First-principles data

non-crystalline In18Sb6Se76 was studied in r²SCAN+rVV10 (remark: a learned potential made the glass), where its vibrational entropy at 300 K equals 5.24 k_B per atom and its zero-point energy (ZPE) equals 23.2 meV atom⁻¹.

Within r²SCAN+rVV10, amorphous B63H30N7 at 1.746 g/cm³ (remark: a learned potential made the glass) is found to have a vibrational entropy at 300 K of 0.748 k_B per atom and a zero-point energy (ZPE) of 172 meV atom⁻¹.

amorphous La40Sr35Zr17Hf8 oxide was studied in r²SCAN+rVV10 (remark: a learned potential made the glass), where its vibrational entropy at 300 K equals 3.07 k_B per atom and its zero-point energy (ZPE) equals 52.0 meV atom⁻¹.

non-crystalline Si10Te90 was studied in r²SCAN+rVV10 (remark: a learned potential made the glass), where its vibrational entropy at 300 K equals 5.92 k_B per atom and its zero-point energy (ZPE) equals 20.3 meV atom⁻¹.

Within r²SCAN+rVV10, non-crystalline Si0.84Al0.16O0.608N0.875 (remark: a learned potential made the glass) is found to have a vibrational entropy at 300 K of 1.34 k_B per atom and a zero-point energy (ZPE) of 107 meV atom⁻¹.

Within r²SCAN+rVV10, non-crystalline 45La2O3·35.1Bi2O3·19.8HfO2 (remark: a learned potential made the glass) is found to have a vibrational entropy at 300 K of 3.32 k_B per atom and a zero-point energy (ZPE) of 49.7 meV atom⁻¹.

non-crystalline Si0.72Ca0.17Al0.11O0.562N0.809 was studied in r²SCAN+rVV10 (remark: a learned potential made the glass), where its vibrational entropy at 300 K equals 1.53 k_B per atom and its zero-point energy (ZPE) equals 101 meV atom⁻¹.

Within r²SCAN+rVV10, non-crystalline Ge22Sb22Te22Se34 (remark: a learned potential made the glass) is found to have a vibrational entropy at 300 K of 5.41 k_B per atom and a zero-point energy (ZPE) of 22.0 meV atom⁻¹.

Within r²SCAN+rVV10, non-crystalline 79HfO2·15ZrO2·6BaO (remark: a learned potential made the glass) is found to have a vibrational entropy at 300 K of 2.50 k_B per atom and a zero-point energy (ZPE) of 66.2 meV atom⁻¹.

Within r²SCAN, a-Fe65B16P19 (remark: a learned potential made the glass) is found to have a vibrational entropy at 300 K of 2.98 k_B per atom and a zero-point energy (ZPE) of 50.0 meV atom⁻¹.

Within r²SCAN, amorphous Co62B29C9 (remark: a learned potential made the glass) is found to have a vibrational entropy at 300 K of 2.54 k_B per atom and a zero-point energy (ZPE) of 61.1 meV atom⁻¹.

Within r²SCAN, a-Co48Fe30Nb11P11 (remark: a learned potential made the glass) is found to have a vibrational entropy at 300 K of 3.56 k_B per atom and a zero-point energy (ZPE) of 37.4 meV atom⁻¹.